crystal & symmetry & method & result \\
\hline
anatase hafnium oxide & - & PET-OMat-S+D3(BJ) (machine-learned potential) & unit-cell volume (Z = 4) 167.7 Å³ \\
Ca2PtAuC8 & No. 187 & DFT (r2SCAN) & unit-cell volume (Z = 1) 167.8 Å³ \\
Zr2Co & No. 140 & PET-OMATPES (a learned potential that was trained on r²SCAN), at its own relaxed structure and not DFT's & unit-cell volume (Z = 4) 220.1 Å³ \\
Al4N3P & P3m1 & DFT (PBEsol) & unit-cell volume (8 atoms) 99.82 Å³ \\